Crystal & Space group & Theory & Volume of the unit cell [Å³] & Number of formula units Z \\
\hline
RuBiF7 & P212121 & r2SCAN+rVV10 & 526.0 & 4 \\